Calculated properties

| Formula | Symmetry | System | Theory | Remark | Result | measured |
|---|---|---|---|---|---|---|
| triclinic C₁₈H₃₆La₂O₁₈S₆ | P-1 | - | r²SCAN+rVV10 | - | average electron effective mass 27.00 m0 | - |
| monoclinic HfTeSe₄ | P2/m | - | r²SCAN+rVV10 | - | heat of formation -0.8 eV atom⁻¹ | - |
| monoclinic CaPu₂Br₆ | C2/m | - | HSE06 | - | calculated direct gap Eg^dir 1.25 eV | - |
| rhombohedral Ba₂PrSbO₆ | R-3 | - | r2SCAN | - | static dielectric constant 22 | Ba2PrSbO6 (Fm-3m): static permittivity = 14.21 (at 1 MHz) |
| hexagonal La₅Sc | P-62m | - | r2SCAN | - | bulk resistivity times mean free path along the axis where the product is largest 21.7 ×10⁻¹⁶ Ω m² | - |
| orthorhombic magnesium telluromolybdate | P2₁2₁2 | antisite molybdenum on the tellurium sublattice, in the growth that favours it most | r²SCAN+rVV10 with HSE06 band edges | further charges may be stable | charge-state +2 formation energy (EF at the VB maximum) -2.00 eV; charge-state 0 formation energy (EF at the VB maximum) 2.38 eV; charge-state -1 formation energy (EF at the VB maximum) 5.69 eV; charge-state -3 formation energy (EF at the VB maximum) 14.34 eV | - |
| rhombohedral Ca₃PdPt₈ | R-3m | - | r2SCAN | - | real dielectric function ε1(633 nm) -10; optical dielectric constant (imaginary part, 633 nm) 22 | - |
| tetragonal HfV₃Al₁₂ | P4₂/mnm | - | r2SCAN | - | average volume per atom 15 Å³ per atom | - |
| triclinic KMn(SeO₄)₂ | P-1 | - | r2SCAN | - | Mn quadrupolar coupling constant CQ (absolute value) 33.9 MHz; highest Mn NQR frequency 10.0 MHz; Se-site Vzz -6.84 ×10²¹ V/m²; EFG asymmetry parameter η at the Se site 0.79 | - |
| TmCo3P2 | Pmmn | - | r2SCAN | - | heat of formation -0.9 eV atom⁻¹ | - |
| cubic KBaSb | F-43m | - | PBEsol | doubtful | directionally averaged hole effective mass (harmonic mean) 1.048 m0 | - |
| orthorhombic Pd₂PtB | Pnma | - | r2SCAN | - | K0 210 GPa | - |